Calculated properties

BiPO4 [Pbcn]
functional: DFT-PBE
unit-cell volume: 303.6 Å³
number of atoms in the cell: 24

8H-zinc sulfide
functional: vdW-DF-C09
unit-cell volume: 316.2 Å³
number of formula units Z: 8